First-principles data

Q: What does r2SCAN give for K3IrO5 (Immm) (remark: the crystal is unstable)?
A: The O2 release energy is 0.58 eV per molecule.

Q: What does r²SCAN+U give for triclinic Li2Mn3F8 (P-1)?
A: The largest atom-resolved magnetic moment is 4.22 Bohr magnetons, the volume magnetization μ0M is 0.38 T and the energy of the lowest non-ferromagnetic order relative to the ferromagnetic state is -14 meV per magnetic atom.